B3NAs2 [P3m1] | GFN1-xTB (tight binding) | unit cell volume: 130.6 Å³ | number of formula units Z: 2 | volume per atom: 10.89 Å³
K2NaLiTa4O12 [Amm2] | SevenNet-l3i5 (machine-learned potential) | conventional cell volume: 517.4 Å³ | number of formula units Z: 2
LiCoSi2O6 [P1] | r2SCAN+U | unit cell volume: 200.8 Å³ | number of atoms in the cell: 20
FeRhAl2 [I4/mmm] | r2SCAN meta-GGA | unit cell volume: 103.7 Å³ | number of formula units Z: 2
CuNiAl2 [Fm-3m] | DFT-LDA | unit-cell volume: 190.0 Å³ | number of formula units Z: 4
Ga3Al2Sb5 [R3m] | PET-OMat-S (machine-learned potential) | cell volume V (hexagonal axes): 903.2 Å³ | number of formula units Z: 3
In5Ga3P8 [C2/m] | r2SCAN meta-GGA | unit-cell volume (32 atoms): 615.8 Å³
Ta4NbC5 [C2/m] | PET-OMAD-S (machine-learned potential) | unit-cell volume: 219.2 Å³ | number of formula units Z: 2
anti-K2NiF4-type Ca4As2O | r2SCAN meta-GGA | conventional cell volume: 315.8 Å³ | number of atoms in the cell: 14
AgSc2AsSe2 [I-4m2] | r2SCAN meta-GGA | unit cell volume (12 atoms): 333.3 Å³
LaLuAl2O6 [P-3m1] | SevenNet-0 (machine-learned potential) | unit-cell volume: 125.2 Å³ | number of atoms in the cell: 10
MgAg6Al [P4/mmm] | r2SCAN meta-GGA | conventional cell volume (8 atoms): 136.3 Å³
RbBaCO3F [P-6m2] | SevenNet-0+D3(BJ) (machine-learned potential) | volume of the conventional unit cell (Z = 1): 135.5 Å³
Tl2ZnI4 [P21] | PET-OMAD-S (machine-learned potential) | unit cell volume: 532.5 Å³ | number of formula units Z: 2
YSc2InN4 [Pmm2] | PET-OMAD-S (machine-learned potential) | cell volume (8 atoms): 98.43 Å³
CaGaAlAs2 [R3m] | r2SCAN+rVV10 | cell volume V (hexagonal axes): 1370 Å³ | number of atoms in the cell: 60
rhombohedral double perovskite Ba2LaIrO6 | DFT (PBEsol) | unit-cell volume (hexagonal axes, 30 atoms): 462.8 Å³
SnGeSi6 [P-42m] | DFT (PBEsol) | conventional cell volume: 179.1 Å³ | number of formula units Z: 1
diamond (C) | DFT-LDA | cell volume (8 atoms): 44.14 Å³ | volume per atom: 5.518 Å³
Rh3AsP [I212121] | HSE06 hybrid DFT | conventional cell volume (20 atoms): 286.4 Å³
BaCa3Sr4Cd8 [R3m] | DFT (PBEsol) | conventional cell volume (hexagonal axes): 1656 Å³ | number of formula units Z: 3
Cd2Sc2O5 [Pbam] | r2SCAN+rVV10 | conventional cell volume: 436.3 Å³ | number of formula units Z: 4
In4BAs3Sb2 [Cm] | SG4 | unit cell volume: 536.3 Å³ | number of formula units Z: 2
Co2WGe3 [P-4m2] | SCAN+rVV10 | unit-cell volume (6 atoms): 85.91 Å³
Zr4InSiN2 [P-6m2] | PET-OMat-S (machine-learned potential) | unit cell volume: 133.2 Å³ | number of atoms in the cell: 8
TlCuZrS3 [Cmcm] | r2SCAN meta-GGA | unit cell volume: 520.8 Å³ | number of formula units Z: 4 | volume per atom: 21.70 Å³
ScFeAu4 [P4/mmm] | r2SCAN meta-GGA | cell volume V: 103.4 Å³ | number of formula units Z: 1
B3 AlP | vdW-DF-C09 | volume of the unit cell (8 atoms): 167.5 Å³
TaNb2P3 [P-6m2] | SevenNet-0 (machine-learned potential) | unit-cell volume: 96.82 Å³ | number of formula units Z: 1
GaAlSb2 [R3m] | PET-MAD-S 1.6 (machine-learned potential) | unit-cell volume (hexagonal axes): 350.9 Å³ | number of atoms in the cell: 12
NdReGe [P4/nmm] | PET-OMat-S (machine-learned potential) | conventional cell volume (6 atoms): 126.4 Å³ | volume per atom: 21.06 Å³
RbHf5N6 [P-3m1] | r2SCAN meta-GGA | volume of the unit cell (12 atoms): 155.6 Å³